CaGaP in No. 33 was studied in r2SCAN, where its net spin moment equals 0.0 μB/atom.

Within r2SCAN, V3Fe2Pt in P3m1 (remark: doubtful) is found to have a net spin moment of 0.4 μB/atom.

Eu2H3Br in P-3m1 was studied in revPBE0, where its net spin moment equals 2.3 μB/atom.

Fe₁₄GaGe in No. 65 was studied in r2SCAN, where its net spin moment equals 2.3 μB/atom.

Sr₂MnMoO₆ in No. 14 was studied in r2SCAN+U, where its net spin moment equals 0.0 μB/atom.

Within r2SCAN-L, FeBe₃ in No. 123 (remark: not the ground state; doubtful: it relaxed to a cell whose proportions differ from the given one's by over 8%) is found to have a net spin moment of 0.0 μB/atom.

Cs₄Rb₂C₃₂Te₉ in No. 25 was studied in r2SCAN+rVV10, where its net spin moment equals 0.0 μB/atom.

Within r2SCAN, Nd2Ni2Rh in Cmce (remark: 4f moments left out) is found to have a net spin moment of 0.0 μB/atom.

SiSe in No. 62 was studied in rev-vdW-DF2, where its net spin moment equals 0.0 μB/atom.

BeZnAl2As2Te2 in P-421m was studied in r2SCAN, where its net spin moment equals 0.0 μB/atom.

Ni₃O₈ in No. 148 was studied in HSE06, where its net spin moment equals 0.4 μB/atom.

U₂Ni₂In in No. 127 was studied in r2SCAN, where its net spin moment equals 0.0 μB/atom.

Ni₅AuSe₈ in No. 216 was studied in r2SCAN, where its net spin moment equals 0.1 μB/atom.

CuSbAsO₆ in No. 15 was studied in r2SCAN, where its net spin moment equals 0.0 μB/atom.

SiTeS in P21/c was studied in r2SCAN+rVV10, where its net spin moment equals 0.0 μB/atom.

Within r2SCAN, GeIrO₄ in No. 65 is found to have a net spin moment of 0.0 μB/atom.